First-principles data

With PBEsol+DMFT, we obtain for karelianite (vanadium sesquioxide) (V2O3) (ε$_{biax}$ = -3.6% in the (10$\bar{1}$0) plane, all other strains zero) an electronic heat capacity coefficient γ of 50.80 mJ/(mol K²). Calculations on In$_{2}$La$_{5}$Si [#55] with r2SCAN yield an energy above hull of 31 meV/atom, a cohesive energy of 4.20 eV/atom, a states at Fermi level of 0.79 per eV per atom, an unenhanced Sommerfeld coefficient of 14.80 mJ/(mol K²) and a density of 6.27 g/cm³. Calculations on NbB$_{2}$ (niobium diboride) [#191] (constrained to the WB$_{2}$ lattice) with PBEsol+DMFT yield an electronic heat capacity coefficient γ of 2.568 mJ/(mol K²). In the lab, unstrained NbB2 (P6/mmm) shows a Sommerfeld coefficient of 2.331 mJ/(mol K²). Calculations on ZnIr$_{3}$ [#44] with r2SCAN yield an energy above hull of 0.0 meV/atom, a cohesive energy of 5.83 eV/atom, a states at Fermi level of 0.44 per eV per atom, an unenhanced Sommerfeld coefficient of 4.16 mJ/(mol K²), a density of 18.99 g/cm³ and a formation energy with spin-orbit coupling of -0.117 eV/atom. With r2SCAN, we obtain for Au$_{2}$Ga a volume change on forming from the elements of -4.95 %, a heat of formation of -39.6 kJ/mol and an energy above competing phases of 2.64 kJ/mol. With r2SCAN, we obtain for PdCaP [#187] an energy above hull of 11 meV/atom, a cohesive energy of 4.31 eV/atom, a states at Fermi level of 0.42 per eV per atom, an unenhanced Sommerfeld coefficient of 3.00 mJ/(mol K²) and a density of 4.95 g/cm³. Calculations on SnY$_{2}$Ge$_{2}$ [#65] with r2SCAN yield an energy above hull of 82 meV/atom, a cohesive energy of 4.57 eV/atom, a states at Fermi level of 0.46 per eV per atom, an unenhanced Sommerfeld coefficient of 5.40 mJ/(mol K²), a density of 6.22 g/cm³ and a formation energy with spin-orbit coupling of -0.719 eV/atom. Calculations on tr3-calcium disilicide (CaSi2) with r2SCAN yield an isochoric heat capacity (50 K) of 9.6 J/(mol K), an isochoric heat capacity (100 K) of 32.4 J/(mol K), an isochoric heat capacity (200 K) of 56.7 J/(mol K), an isochoric heat capacity (298 K) of 65.4 J/(mol K), an isochoric heat capacity (600 K) of 72.3 J/(mol K) and an isochoric heat capacity (1000 K) of 73.8 J/(mol K). Calculations on RhMnTi$_{4}$ [#123] with r2SCAN yield an energy above hull of 59 meV/atom, a cohesive energy of 4.90 eV/atom, a states at Fermi level of 0.96 per eV per atom, an unenhanced Sommerfeld coefficient of 13.62 mJ/(mol K²) and a density of 6.44 g/cm³. With r2SCAN+rVV10, we obtain for melt-quenched amorphous SiN$_{0.562}$ (2.281 g/cm3) (remark: a learned potential made the glass) a vibrational entropy at 300 K of 1.73 k_B per atom and a zero-point energy of 86.7 meV/atom. With PBEsol+DMFT, we obtain for Co2NiIn2 [R3m] (on the lattice of Co2NiAl2) an electronic heat capacity coefficient γ of 37.945 mJ/(mol K²). With r2SCAN, we obtain for InNi$_{2}$Y$_{2}$ [#65] an isochoric heat capacity (50 K) of 47.5 J/(mol K), an isochoric heat capacity (100 K) of 92.5 J/(mol K), an isochoric heat capacity (200 K) of 115.0 J/(mol K), an isochoric heat capacity (298 K) of 120.5 J/(mol K), an isochoric heat capacity (600 K) of 123.5 J/(mol K) and an isochoric heat capacity (1000 K) of 124.5 J/(mol K). With r2SCAN, we obtain for CaCu2Al2 [I4/mmm] an energy above hull of 65 meV/atom, a cohesive energy of 3.68 eV/atom, a states at Fermi level of 0.43 per eV per atom, an unenhanced Sommerfeld coefficient of 5.10 mJ/(mol K²) and a density of 4.12 g/cm³. With r2SCAN+rVV10, we obtain for C₁₃H₉CoNO₅ [C2/c, #15] a vibrational entropy (50 K) of 38 J/(mol K), a vibrational entropy (100 K) of 99 J/(mol K), a vibrational entropy (200 K) of 212 J/(mol K), a vibrational entropy (298 K) of 310 J/(mol K), a vibrational entropy (600 K) of 577 J/(mol K) and a vibrational entropy (1000 K) of 847 J/(mol K). With r2SCAN, we obtain for Mn4Pd7Pt [P-1] an energy above hull of 53 meV/atom, a cohesive energy of 4.36 eV/atom, a states at Fermi level of 0.41 per eV per atom, an unenhanced Sommerfeld coefficient of 11.6 mJ/(mol K²), a density of 10.77 g/cm³ and a formation energy with spin-orbit coupling of -0.416 eV/atom. Calculations on In$_{3}$Cu$_{2}$NiZrSc$_{2}$ [#38] with r2SCAN yield an energy above hull of 17 meV/atom, a cohesive energy of 4.15 eV/atom, a states at Fermi level of 0.49 per eV per atom, an unenhanced Sommerfeld coefficient of 10.44 mJ/(mol K²) and a density of 7.24 g/cm³. With r2SCAN, we obtain for BeZnS$_{2}$ [#160] a vibrational entropy (50 K) of 6.0 J/(mol K), a vibrational entropy (100 K) of 22.4 J/(mol K), a vibrational entropy (200 K) of 58.4 J/(mol K), a vibrational entropy (298 K) of 88.8 J/(mol K), a vibrational entropy (600 K) of 151.6 J/(mol K) and a vibrational entropy (1000 K) of 200.8 J/(mol K). With r2SCAN+rVV10, we obtain for ZnHoCsTe$_{3}$ [#63] a vibrational entropy (50 K) of 58.8 J/(mol K), a vibrational entropy (100 K) of 133.2 J/(mol K), a vibrational entropy (200 K) of 227.4 J/(mol K), a vibrational entropy (298 K) of 285.0 J/(mol K), a vibrational entropy (600 K) of 388.8 J/(mol K) and a vibrational entropy (1000 K) of 464.4 J/(mol K). With r2SCAN, we obtain for Al$_{4}$Ir$_{2}$NiCa [#166] an energy above hull of 80 meV/atom, a cohesive energy of 5.16 eV/atom, a states at Fermi level of 0.36 per eV per atom, an unenhanced Sommerfeld coefficient of 6.72 mJ/(mol K²), a density of 7.38 g/cm³ and a formation energy with spin-orbit coupling of -0.734 eV/atom. Calculations on La$_{3}$SiBr$_{3}$ [#214] with r2SCAN+rVV10 yield an energy above hull of 0.0 meV/atom, a cohesive energy of 4.85 eV/atom, a states at Fermi level of 0.39 per eV per atom, an unenhanced Sommerfeld coefficient of 6.44 mJ/(mol K²) and a density of 5.05 g/cm³. With r2SCAN, we obtain for Cr3Si-type PtTi$_{3}$ a vibrational entropy (50 K) of 9.2 J/(mol K), a vibrational entropy (100 K) of 37.6 J/(mol K), a vibrational entropy (200 K) of 88.8 J/(mol K), a vibrational entropy (298 K) of 124.8 J/(mol K), a vibrational entropy (600 K) of 192.0 J/(mol K) and a vibrational entropy (1000 K) of 242.4 J/(mol K). Calculations on TiV3N4 [Pm-3m] with PBEsol+DMFT yield an electronic heat capacity coefficient γ of 24.640 mJ/(mol K²). Calculations on TiRu3O8 [Immm] with r2SCAN yield a specific heat at 300 K of 0.471 J/(g K) and an electrons part of heat capacity of 2 J/(mol K). Calculations on Fe$_{3}$HfB$_{2}$ [#191] with r2SCAN yield an energy above hull of 218 meV/atom, a cohesive energy of 5.77 eV/atom, a states at Fermi level of 0.46 per eV per atom, an unenhanced Sommerfeld coefficient of 6.48 mJ/(mol K²), a density of 9.66 g/cm³ and a formation energy with spin-orbit coupling of -0.318 eV/atom.